First-principles data

caesium copper trichloride (CsCuCl3) (space group C2/m) by r2SCAN+rVV10 => density 3.85 g/cm³
Au1 Cu1 Y2 (space group Fm-3m) by DFT-PBEsol => density 8.526 g/cm³, mean distance to the nearest neighbour 3.027 Å, lattice constant a 6.990 Å, mean distance from the Cu site to its 8 nearest neighbours 3.027 Å
antiperovskite Sc3InC by DFT (r2SCAN) => density 4.63 g/cm³, energy above competing phases -176 meV/atom, cohesive energy 5.22 eV/atom, states at Fermi level 0.07 per eV per atom
Au4 Ca2 In1 Zn3 (space group P-4m2) by DFT (r2SCAN) (remark: elastically unstable) => density 9.42 g/cm³